| formula | space group | system | theory | remark | result |
|---|---|---|---|---|---|
| 4H-CSi | - | complex of chlorine at the carbon position and aluminum at the silicon position | HSE06 | - | binding energy (positive if they attract) (Fermi level at the valence band's top) 1.82 eV; binding energy (positive if they attract) (Fermi level at mid-gap) 1.98 eV; binding energy (positive if they attract) (Fermi level at the conduction band's bottom) 0.63 eV; binding energy (positive if they attract) (between neutral defects) 3.68 eV |
| wurtzite BeO | - | complex of fluorine at the oxygen position and fluorine at the oxygen position | HSE06 | F_O–F_O(-4) may not be converged; the host may rearrange around F_O–F_O(-4); some electrons of F_O(-3) may be the host's own | binding energy (positive if they attract) (F_O(-3) + F_O(-1) → F_O–F_O(-4)) 1.22 eV |
| alpha-quartz GeO2 | P3121 | P on Ge's site next to a vacancy of O | HSE06 | P_Ge–v_O(0) is lower with its parts further apart | binding energy (positive if they attract) (between neutral defects) -0.27 eV |
| molybdenite (MoS2) | No. 194 | complex of a missing sulfur atom and tantalum at the molybdenum position | HSE06 | - | binding energy (positive if they attract) (Ta_Mo(-1) + v_S(0) → Ta_Mo–v_S(-1)) 0.05 eV; binding energy (positive if they attract) (Ta_Mo(-1) + v_S(-1) → Ta_Mo–v_S(-2)) -0.51 eV |